First-principles data

Formula, Space group, System, experiment, Theory, Remark, Result
tetragonal silicon dioxide, "I-42d, #122", (101) face, "SiO2 (amorphous): mean surface energy 0.259 J/m² (296 K, surface in air, HF solution calorimetry)", r²SCAN, may be polar, E_surf 1.65 J m-2
rhombohedral FeNb3(PO4)6, "R3, #146", -, -, r2SCAN+U shifted to the HSE06 gap, -, "ordinary refractive index at 589 nm 1.84; n (E ∥ c, λ = 589 nm) 1.83"
rhombohedral Pt3Cu, "R-3m, #166", -, -, r²SCAN, -, average Bader charge of Pt -0.12 e; average Bader charge of Cu 0.37 e
ZrC(100) contact to 1L WS2, -, -, -, r2SCAN+rVV10, -, unrelaxed interfacial cleavage energy 0.498 J m-2; interfacial separation d_int 3.11 angstrom; WF of the contact 3.98 eV; vacuum level with the sheet relative to that without it 0.140 eV
TlLaGeSe4, Pbca, V on Ge's site, -, r2SCAN+rVV10 with HSE06 band edges, -, (+1/0) thermodynamic transition level above the valence band edge 0.88 eV; (+1/0) thermodynamic transition level below the conduction band edge 1.11 eV; (0/−1) thermodynamic transition level above the valence band edge 1.17 eV; (0/−1) thermodynamic transition level below the conduction band edge 0.82 eV
orthorhombic Tm6Ni2Ga, "Immm, #71", -, -, r²SCAN, -, Ga 4p electron count per atom (filled states) 2.6; occupied Ga 4p band center relative to the Fermi level -1.94 eV
trigonal ordered Hf0.75Ti0.25Se1.25Te0.75, "P3m1, #156", P = 2 GPa, -, LAK, -, DOS near E_F (about ±0.4 eV) 0.258 states/eV per atom
monoclinic C10H8As3O6V, "C2, #5", -, -, r2SCAN+D3(BJ), -, average volume per atom 12.9 Å^3/atom